* Sc6AsP2Te3 (C2/m): r²SCAN field gradient Vzz (As) -0.22 ×10²¹ V/m², field gradient's asymmetry (As) 0.78, quadrupole coupling size (As) 1.65 MHz, highest NQR line (As) 0.905 MHz, field gradient Vzz (P) 0.08 ×10²¹ V/m², field gradient's asymmetry (P) 0.03
* NaAuS2 (P21/c): r²SCAN field gradient Vzz (Na) -0.79 ×10²¹ V/m², field gradient's asymmetry (Na) 0.65, quadrupole coupling size (Na) 1.98 MHz, highest NQR line (Na) 1.06 MHz
* scandium chromium boride (ScCrB4) (Pbam): r²SCAN field gradient Vzz (Sc) -1.51 ×10²¹ V/m², field gradient's asymmetry (Sc) 0.30, quadrupole coupling size (Sc) 8.05 MHz, highest NQR line (Sc) 1.71 MHz, field gradient Vzz (Cr) -1.80 ×10²¹ V/m², field gradient's asymmetry (Cr) 0.66
* calcium copper germanide (Ca3Cu3Ge) (C2/m): r²SCAN field gradient Vzz (Ge) 5.85 ×10²¹ V/m², field gradient's asymmetry (Ge) 0.48, quadrupole coupling size (Ge) 27.7 MHz, highest NQR line (Ge) 4.53 MHz
* YHfAg6 intermetallic (Pmm2): r²SCAN field gradient Vzz (Y) 2.27 ×10²¹ V/m², field gradient's asymmetry (Y) 0.46, field gradient Vzz (Hf) 6.92 ×10²¹ V/m², field gradient's asymmetry (Hf) 0.54, quadrupole coupling size (Hf) 564 MHz, highest NQR line (Hf) 117 MHz
* silver lead uranium sulfide (Ag2Pb2US6) (C2/m): r2SCAN+rVV10 field gradient Vzz (Ag) -8.46 ×10²¹ V/m², field gradient's asymmetry (Ag) 0.74, field gradient Vzz (Pb) 10.1 ×10²¹ V/m², field gradient's asymmetry (Pb) 0.33
* silver copper indium selenide (AgCuIn2Se4) (I-4): r2SCAN+rVV10 field gradient Vzz (Se) -15.7 ×10²¹ V/m², field gradient's asymmetry (Se) 0.65
* terbium manganese germanide (TbMnGe) (Pnma): r²SCAN field gradient Vzz (Mn) -1.80 ×10²¹ V/m², field gradient's asymmetry (Mn) 0.77, quadrupole coupling size (Mn) 14.3 MHz, highest NQR line (Mn) 3.94 MHz, field gradient Vzz (Ge) 5.64 ×10²¹ V/m², field gradient's asymmetry (Ge) 0.21